Calculated properties

Compound & Symmetry & Method & Density of states at the Fermi level [per eV per atom] \\
\hline
PtAu$_8$ & I4/mmm & r²SCAN & 0.26 \\